First-principles data

Q: What does r²SCAN+D3(BJ) give for Mg2AuGaSe4 (space group I-42m) (under 2 GPa pressure)?
A: The volume is 24.1 Å³ per atom.